AuAlS2 in P3m1 / LDA / cell volume V: 69.52 Å³ / number of formula units Z: 1